Simulation summary

According to r²SCAN, β-Mg2V2O7 (at 300 K) has a median phonon mean free path for heat conduction of 7.0 nm, a κ-weighted median phonon speed of 3.0 km s⁻¹ and a median phonon lifetime (heat-carrying modes) of 2.2 ps.

At the r2SCAN+U level, Tl2Mn3F8 (C2/m) shows a Js of 0.76 T.

According to r2SCAN+rVV10, Y4TeS2 (R-3m) has a compression modulus of 74 GPa.

At the r2SCAN+rVV10 level, As0.14Sb0.25Se0.61 glass (remark: a learned potential made the glass; its conductivities tend to be high) shows a Cahill-Watson-Pohl minimum thermal conductivity at T = 300 K of 0.26 W m⁻¹ K⁻¹, a high-temperature amorphous limit of thermal conductivity (Cahill–Pohl) of 0.26 W m⁻¹ K⁻¹, a longitudinal wave velocity of 2.22 km s⁻¹ and a shear sound velocity of 1.15 km s⁻¹.